r²SCAN+rVV10 predicts that Cs6NiSi2S8 in P-1 has a hole effective mass along a direction 8° from [10−1] of 12 m_e and a hole effective mass along a direction 15° from [111] of 48 m_e.